First-principles data

NaNpI6 (R-3) | r2SCAN+U | cell volume (hexagonal axes, Z = 3): 1043 Å³
Y4Se3SCl4 (Fmm2) | rVV10 | unit cell volume (48 atoms): 1360 Å³
C10H13NO (P1) | r2SCAN+rVV10 | conventional cell volume: 430.0 Å³ | number of atoms in the cell: 50 | volume per atom: 8.600 Å³
IrCu (I4_1/amd) | MS-B86bl | cell volume: 102.5 Å³ | number of atoms in the cell: 8
U2H2Br3Cl (P3m1) | r2SCAN+rVV10 | conventional cell volume (Z = 1): 186.5 Å³ | volume per atom: 23.31 Å³
Zr8Ge7WO32 (I-4) | r2SCAN meta-GGA | unit cell volume (Z = 2): 1016 Å³
Y2Sc2InN5 (Immm) | DFT (PBEsol) | conventional cell volume: 255.4 Å³ | number of formula units Z: 2 | volume per atom: 12.77 Å³
PrBiOSe2 (P4/nmm) | r2SCAN+rVV10 | volume of the conventional unit cell (10 atoms): 246.2 Å³
NiPtSn2 (P-3m1) | r2SCAN meta-GGA | unit cell volume: 74.48 Å³ | number of formula units Z: 1
K2TiTeS2 (Cmcm) | r2SCAN+rVV10 | unit cell volume: 677.3 Å³ | number of formula units Z: 4
CsTlZrF6 (P312) | PET-MAD-S 1.6 (machine-learned potential) | volume of the unit cell: 211.5 Å³ | number of formula units Z: 1 | volume per atom: 23.50 Å³
RhNiSi4 (R-3m) | r2SCAN meta-GGA | unit cell volume (hexagonal axes, 18 atoms): 251.6 Å³